First-principles data

Crystal; Space group; Method; Result
tetragonal Ga₂Ru₃Zr; P4/mmm; DFT-r2SCAN; "ε2^inter(0.5 eV) 29; ε2^inter(0.75 eV) 15; ε2^inter(1 eV) 13; ε2^inter(1.25 eV) 9.5; ε2^inter(1.5 eV) 10; ε2^inter(2 eV) 16"
orthorhombic Al₄AuRhY₂; Amm2; DFT-r2SCAN; "ε2^inter(0.5 eV) 46; ε2^inter(0.75 eV) 29; ε2^inter(1 eV) 19; ε2^inter(1.25 eV) 20; ε2^inter(1.5 eV) 27; ε2^inter(2 eV) 20"
orthorhombic Cd₃Y; Cmcm; DFT-r2SCAN; "ε2^inter(3 eV) 11; ε2^inter(5 eV) 6.9"
hexagonal Al₃La₂Mg; P6₃/mmc; DFT-r2SCAN; "ε2^inter(0.5 eV) 63; ε2^inter(0.75 eV) 54; ε2^inter(1 eV) 43; ε2^inter(1.25 eV) 38; ε2^inter(1.5 eV) 31; ε2^inter(2 eV) 30"